DFT results

(110) Mo4Ta surface (I4/m), 14.9 Å slab by AM05 → work function φ 3.78 eV
TiAl (titanium aluminide) (P-6m2), (11-20) surface plane, 7.1 Å slab by PBEsol → work function φ 3.46 eV
(10-11) AlB2-type zirconium diboride surface by r²SCAN+rVV10 → work function φ 4.17 eV [measured: ZrB2 (P6/mmm): work function = 3.67 eV (extrapolated to 0 K; increases linearly with temperature, thermionic emission)]
La3Sb (Pm-3m), (110) surface by r2SCAN → work function φ 2.66 eV
(110) SnCa3H2 surface (Cmcm), 6.9 Å slab by r2SCAN → work function φ 2.93 eV
D023 TiAl3 (I4/mmm), (100) surface, 3.9 Å film by PBE → work function φ 4.18 eV
Sr (strontium), thin (311)-oriented layer, ~8 Å thick, outermost Sr replaced by Cs by PBE → work function φ 2.07 eV
(110) GaY surface (Pm-3m) by r2SCAN → work function φ 3.30 eV
NbS2 (niobium disulfide), free-standing 2D crystal by LDA → work function φ 6.30 eV
ScGa2 (Imma), (112) surface by PBE → work function φ 4.00 eV
TaS2 (tantalum disulfide), free-standing 2D crystal, 2L, θ = 180°, S atop S by r²SCAN+D3(BJ) → work function φ 5.12 eV
MnO (manganese(II) oxide), thin (110)-oriented layer, ~9 Å thick, outermost Mn replaced by Co by PBE → work function φ 4.11 eV
(001) NbTa2Si6 surface (C222), 19.8 Å slab by r2SCAN → work function φ 4.21 eV
(110) In3La surface (Pm-3m) by r²SCAN+rVV10 → work function φ 3.79 eV
CuSn4, (110) film, about 8 Å thick, with Au for the outermost Sn by r2SCAN → work function φ 4.15 eV
NbP (niobium phosphide) (I41md), (110) surface plane, 3.5 Å slab by WC → work function φ 4.33 eV
(001) PaOS surface (P4/nmm) by PBE → work function φ 4.35 eV
(001) VZrAs surface (I4/mmm) by r²SCAN+rVV10 → work function φ 2.91 eV
(110) AlPt2Li surface (Fm-3m) by r²SCAN+rVV10 → work function φ 4.52 eV
(0001) RuRe3ZrCe surface (P-3m1) by PBE → work function φ 2.51 eV
NiPt (R-3m), (11-20) surface, 5.4 Å film by PBE → work function φ 5.01 eV
(11-20) NiFe surface (P-6m2), 8.8 Å slab by vdW-DF-C09 → work function φ 4.08 eV
Sn2Ge2H, sheet, with Cl for the outermost H by PBEsol (remark: doubtful) → work function φ 6.30 eV
RbAlSi (P4/nmm), (001) surface by r2SCAN → work function φ 1.30 eV
TiPtSi2 (Pmn21), (010) surface, 10.9 Å film by PBEsol → work function φ 4.16 eV
(001) BiIrLi surface (P4/nmm) by r²SCAN+rVV10 → work function φ 3.28 eV
CdScMgSr, thin (110)-oriented layer, ~8 Å thick, outermost Sr replaced by Ca by PBEsol → work function φ 3.38 eV
AlSb (I-4m2), (100) surface, 5.5 Å film by LDA → work function φ 4.38 eV [measured: AlSb (zincblende, F-43m): work function = 4.86 eV]
GaSbSe2Te (R3m), free-standing 2D crystal, 3-layer stack by PBE+D3(BJ) (remark: doubtful) → work function φ 5.24 eV
(10-10) TcRe3 surface (P63/mmc) by r2SCAN → work function φ 4.60 eV
(110) TlPdCa2 surface (Fm-3m) by r2SCAN → work function φ 3.13 eV
TaW2 (Fmmm), (001) surface, 13.6 Å film by PW91 → work function φ 4.48 eV